Simulation summary

With PBE, we obtain for tetragonal hafnium dioxide an average electronic part of the relative permittivity of 5.024. Experimentally, HfO2 (phase not stated) has an electronic permittivity of 4 (refractive index squared).
Calculations on Sr2CoH5 (space group P4/nmm) with r2SCAN yield an E_f of -0.53 eV atom⁻¹.